First-principles data

SrNi2Ti2O7 (Fmm2) by r²SCAN+U → main component Vzz of the EFG tensor at Sr -2.53 ×10²¹ V/m², strontium electric field gradient (EFG) asymmetry parameter 0.26, abs(CQ) for Sr 18.7 MHz, highest Sr NQR frequency 3.09 MHz, main component Vzz of the EFG tensor at Ni 3.06 ×10²¹ V/m², nickel electric field gradient (EFG) asymmetry parameter 0.01
NaLa2InS5 (Cmc21) by DFT-r2SCAN → main component Vzz of the EFG tensor at Na 0.095 ×10²¹ V/m², sodium electric field gradient (EFG) asymmetry parameter 0.57, abs(CQ) for Na 0.238 MHz, highest Na NQR frequency 0.126 MHz, main component Vzz of the EFG tensor at In 9.64 ×10²¹ V/m², indium electric field gradient (EFG) asymmetry parameter 0.34
Sr3Fe2O4Cl2 (I4/mmm, No. 139) by r²SCAN+U → main component Vzz of the EFG tensor at Fe 1.15 ×10²¹ V/m², iron electric field gradient (EFG) asymmetry parameter 0.00, main component Vzz of the EFG tensor at O -4.34 ×10²¹ V/m², oxygen electric field gradient (EFG) asymmetry parameter 0.88, abs(CQ) for O 2.69 MHz, highest O NQR frequency 0.725 MHz
SrLaSn6 (R-3m, No. 166) by DFT-r2SCAN → main component Vzz of the EFG tensor at Sr 1.79 ×10²¹ V/m², strontium electric field gradient (EFG) asymmetry parameter 0.00, abs(CQ) for Sr 13.2 MHz, highest Sr NQR frequency 2.20 MHz, main component Vzz of the EFG tensor at La 0.79 ×10²¹ V/m², lanthanum electric field gradient (EFG) asymmetry parameter 0.00
La2CoRu2 (Immm) by DFT-r2SCAN → main component Vzz of the EFG tensor at La 5.87 ×10²¹ V/m², lanthanum electric field gradient (EFG) asymmetry parameter 0.60, abs(CQ) for La 29.2 MHz, highest La NQR frequency 6.03 MHz, main component Vzz of the EFG tensor at Co 4.24 ×10²¹ V/m², cobalt electric field gradient (EFG) asymmetry parameter 0.05
Rb2NbNiS4 (Fddd, No. 70) by r²SCAN+rVV10 → main component Vzz of the EFG tensor at Rb 2.02 ×10²¹ V/m², rubidium electric field gradient (EFG) asymmetry parameter 0.81, abs(CQ) for Rb 6.51 MHz, highest Rb NQR frequency 3.59 MHz, main component Vzz of the EFG tensor at Ni -18.2 ×10²¹ V/m², nickel electric field gradient (EFG) asymmetry parameter 0.22
Li2Pd2Cd2InSn (P-4m2, No. 115) by DFT-r2SCAN → main component Vzz of the EFG tensor at Li -0.01 ×10²¹ V/m², main component Vzz of the EFG tensor at In -1.09 ×10²¹ V/m², indium electric field gradient (EFG) asymmetry parameter 0.00, abs(CQ) for In 20.4 MHz, highest In NQR frequency 3.40 MHz
ordered Hf0.5Ti0.5TaB2 (Pmm2, No. 25) by DFT-r2SCAN → main component Vzz of the EFG tensor at Hf -7.46 ×10²¹ V/m², hafnium electric field gradient (EFG) asymmetry parameter 0.37, abs(CQ) for Hf 608 MHz, highest Hf NQR frequency 129 MHz, main component Vzz of the EFG tensor at Ti -1.88 ×10²¹ V/m², titanium electric field gradient (EFG) asymmetry parameter 0.23
RbSn3Cl7 (C2/m, No. 12) by r²SCAN+rVV10 → main component Vzz of the EFG tensor at Rb -5.02 ×10²¹ V/m², rubidium electric field gradient (EFG) asymmetry parameter 0.22, abs(CQ) for Rb 16.2 MHz, highest Rb NQR frequency 8.17 MHz
CsUNbO6 (P2_1/c, No. 14) by DFT-r2SCAN → main component Vzz of the EFG tensor at Cs -7.68 ×10²¹ V/m², cesium electric field gradient (EFG) asymmetry parameter 0.43, abs(CQ) for Cs 0.637 MHz, highest Cs NQR frequency 0.134 MHz, main component Vzz of the EFG tensor at U 89.2 ×10²¹ V/m², uranium electric field gradient (EFG) asymmetry parameter 0.37
MgAu4Zn3 (P4/mmm) by DFT-r2SCAN → main component Vzz of the EFG tensor at Mg -0.13 ×10²¹ V/m², magnesium electric field gradient (EFG) asymmetry parameter 0.00, abs(CQ) for Mg 0.627 MHz, highest Mg NQR frequency 0.188 MHz
Sc2Pd4Sn3 (P-3m1, No. 164) by DFT-r2SCAN → main component Vzz of the EFG tensor at Sc 0.34 ×10²¹ V/m², scandium electric field gradient (EFG) asymmetry parameter 0.00, abs(CQ) for Sc 1.81 MHz, highest Sc NQR frequency 0.387 MHz
CaAgScTe3 (C2/m) by r²SCAN+rVV10 → main component Vzz of the EFG tensor at Sc 1.04 ×10²¹ V/m², scandium electric field gradient (EFG) asymmetry parameter 0.33, abs(CQ) for Sc 5.51 MHz, highest Sc NQR frequency 1.17 MHz
Tl2ZrW3O12 (R-3m, No. 166) by DFT-r2SCAN → main component Vzz of the EFG tensor at Tl 1.39 ×10²¹ V/m², thallium electric field gradient (EFG) asymmetry parameter 0.00, main component Vzz of the EFG tensor at Zr -1.29 ×10²¹ V/m², zirconium electric field gradient (EFG) asymmetry parameter 0.00, abs(CQ) for Zr 5.51 MHz, highest Zr NQR frequency 1.65 MHz
VNi15In4 (P4/mmm, No. 123) by DFT-r2SCAN → main component Vzz of the EFG tensor at V 0.76 ×10²¹ V/m², vanadium electric field gradient (EFG) asymmetry parameter 0.00, abs(CQ) for V 0.952 MHz, highest V NQR frequency 0.204 MHz
InRu2O6 (P-3m1, No. 164) by DFT-r2SCAN → main component Vzz of the EFG tensor at Ru 7.91 ×10²¹ V/m², ruthenium electric field gradient (EFG) asymmetry parameter 0.54, abs(CQ) for Ru 88.0 MHz, highest Ru NQR frequency 25.1 MHz